DFT results

Crystal	Symmetry	Method	Result
VW$_{4}$Mo	No. 164	DFT-r2SCAN	interband ε2 (3 eV) 21; interband ε2 (5 eV) 25
CuIn$_{8}$	No. 139	DFT-r2SCAN	interband ε2 (3 eV) 5.0; interband ε2 (5 eV) 1.2
La$_{4}$PSe$_{3}$	No. 139	r2SCAN+rVV10	interband ε2 (0.5 eV) 10; interband ε2 (0.75 eV) 2.3; interband ε2 (1 eV) 1.4; interband ε2 (1.25 eV) 0.96; interband ε2 (1.5 eV) 0.95; interband ε2 (2 eV) 1.5
Y$_{2}$ZrCu$_{4}$Si$_{4}$	No. 71	DFT-r2SCAN	interband ε2 (0.5 eV) 29; interband ε2 (0.75 eV) 24; interband ε2 (1 eV) 26; interband ε2 (1.25 eV) 26; interband ε2 (1.5 eV) 18; interband ε2 (2 eV) 18
Ba$_{2}$SrPt$_{2}$	No. 12	DFT-r2SCAN	interband ε2 (3 eV) 9.0; interband ε2 (5 eV) 4.6
CaLa2Te3	Immm	r2SCAN+rVV10	interband ε2 (3 eV) 2.1; interband ε2 (5 eV) 8.7
Hf$_{3}$RhPd$_{2}$Al$_{3}$	No. 189	DFT-r2SCAN	interband ε2 (0.5 eV) 56; interband ε2 (0.75 eV) 51; interband ε2 (1 eV) 43; interband ε2 (1.25 eV) 27; interband ε2 (1.5 eV) 22; interband ε2 (2 eV) 17
Tl$_{5}$PaS$_{6}$	No. 12	r2SCAN+rVV10	interband ε2 (0.5 eV) 4.2; interband ε2 (0.75 eV) 1.4; interband ε2 (1 eV) 5.2; interband ε2 (1.25 eV) 4.6; interband ε2 (1.5 eV) 5.6; interband ε2 (2 eV) 5.4